Calculated properties

We ran r2SCAN+U+rVV10 on Tl₂FeCl₃F [Immm] and found that its electron effective mass m_e* along the a direction is 0.23 m_0, its effective mass of electrons along the crystallographic b axis is 0.35 m_0 and its electron effective mass along the c axis is 14 m_0. When C₁₆H₁₅NO₅S [P-1] is calculated with r2SCAN+rVV10, the effective electron mass m*_e (∥ [1−10]) is 15 m_0. We ran r2SCAN+rVV10 on CsIn2Sn2Br7 [Imm2] and found that its electron effective mass m_e* along the a direction is 0.32 m_0, its electron effective mass along the c axis is 1.2 m_0 and its effective mass of electrons along the crystallographic b axis is 1.8 m_0. When K3LiU3S8 [R-3m] is calculated with r2SCAN+rVV10, the in-plane (ab) electron effective mass is 3.1 m_0. We ran r2SCAN+U on Sr3NiInO6 [P21/c] and found that its electron effective mass along the c axis is 2.5 m_0 and its effective mass of electrons along the crystallographic b axis is 14 m_0. We ran r2SCAN+rVV10 on NiPS₄ [P-1] and found that its electron effective mass in a direction tilted 14 degrees from the c axis is 3.3 m_0, its electron effective mass m* along a direction tilted 14° from the reciprocal axis b* is 6.6 m_0 and its electron effective mass along a direction 5° from [100] is 12 m_0. When CsClF₆ [R-3m] is calculated with r²SCAN, the in-plane (ab) electron effective mass is 2.2 m_0 and the electron effective mass along the c axis is 36 m_0. We ran r2SCAN+rVV10 on KLiTcBr₆ [P-31c] and found that its in-plane (ab) electron effective mass is 7.6 m_0 and its electron effective mass along the c axis is 26 m_0.